Computed values

Compound	Space group	Method	Result
F6 Ti1 V1	I4/mmm, #139	PBEsol	conventional cell volume (16 atoms) 231.9 Å³
Au1 Ba1	P63/mmc, #194	r2SCAN	cell volume (Z = 4) 332.7 Å³
Be2 Ca1 P2	P-3m1, #164	r2SCAN	volume of the conventional unit cell 80.20 Å³; number of formula units Z 1; volume per atom 16.04 Å³
NaSbS2	C2/c	r2SCAN	unit cell volume (16 atoms) 386.0 Å³; volume per atom 24.12 Å³
monticellite (CaMgSiO4)	Pnma	r2SCAN	unit cell volume 338.8 Å³; number of formula units Z 4
Al1 Au5	C2/m, #12	r2SCAN	unit-cell volume 205.3 Å³; number of atoms in the cell 12
Ag2 As6 Si3 Sn1	P1, #1	PBEsol	conventional cell volume 278.8 Å³; number of formula units Z 1; volume per atom 23.24 Å³
Al2 C2 Mg2 S1	R-3m, #166	HSE06+D3	unit-cell volume (hexagonal axes, 21 atoms) 260.4 Å³
C2 Cu1 Li1 V4	P-6m2, #187	SOGGA11	conventional cell volume (Z = 1) 101.1 Å³
Ag2 Cd1 S2 Se2 Sn1	Aem2, #39	PET-MAD-S 1.6 (machine-learned potential)	volume of the unit cell (Z = 4) 849.9 Å³
Sc5RhCu4	P4/mmm	PBEsol	volume of the unit cell 165.0 Å³; number of formula units Z 1
Al2 As3 In1	Imm2, #44	PBE	unit cell volume (Z = 2) 304.0 Å³; volume per atom 25.33 Å³
Ba3 Cr1 S5	P63/mcm, #193	r2SCAN	unit cell volume (Z = 2) 449.3 Å³
Lu3In5	Cmmm	HSE06	volume of the conventional unit cell 395.6 Å³; number of formula units Z 2
As10 Cs3 Ga13	R-3, #148	r2SCAN	cell volume V (hexagonal axes) 3831 Å³; number of formula units Z 6
Ge1 Mo1 Ni1	I4mm, #107	MACE-MPA-0 (machine-learned potential)	conventional cell volume (6 atoms) 79.30 Å³
ordered GaSe0.5S0.5	C2/m, #12	PET-MAD-S 1.6+D3(BJ) (machine-learned potential)	unit cell volume 735.0 Å³; number of atoms in the cell 32; volume per atom 22.97 Å³
tetragonal dichromium boride	-	MS-PBEl	unit cell volume (12 atoms) 110.5 Å³
Mn1 O3 Rh1	Pna21, #33	r²SCAN+U	cell volume V (20 atoms) 201.4 Å³
As1 Au1 La1	P63/mmc, #194	r2SCAN	volume of the unit cell (Z = 2) 143.6 Å³; volume per atom 23.93 Å³
Cs2K2Cd4AsP3	Cm	HSE06	unit-cell volume 747.8 Å³; number of formula units Z 2
lithium orthotantalate (Li3TaO4)	C2/m, #12	HISS	unit cell volume (Z = 2) 148.3 Å³
Na8 O18 Si7	R-3c, #167	r2SCAN	volume of the conventional unit cell (hexagonal axes, 198 atoms) 2198 Å³
AgIBr4	C2/c	r²SCAN+rVV10	unit-cell volume (24 atoms) 783.6 Å³
Ca1 Zn1 Zr1	I4/mmm, #139	r2SCAN	cell volume (Z = 4) 299.6 Å³; volume per atom 24.97 Å³
C3 Cr2 Ta1 Ti1	Cm, #8	PBEsol	cell volume 146.2 Å³; number of formula units Z 2
Ba2 O4 Pt1	Cmmm, #65	HSE06	volume of the unit cell 269.3 Å³; number of formula units Z 2; volume per atom 19.23 Å³
Pt1 S6 Ta2	C2/m, #12	rev-vdW-DF2	cell volume (18 atoms) 333.4 Å³; volume per atom 18.52 Å³
Ge2 Mn2 Th1	I4/mmm, #139	r2SCAN	cell volume 188.6 Å³; number of atoms in the cell 10
cuprous oxide (Cu2O)	Fm-3m, #225	PBEsol+D3(BJ)	conventional cell volume (Z = 4) 127.0 Å³
As1 Cl1 Hg3 Te4	P63mc, #186	r²SCAN+rVV10	unit cell volume 567.0 Å³; number of atoms in the cell 18; volume per atom 31.50 Å³
perovskite KCoF3	Pm-3m	PBE+U	cell volume V (Z = 1) 70.80 Å³; volume per atom 14.16 Å³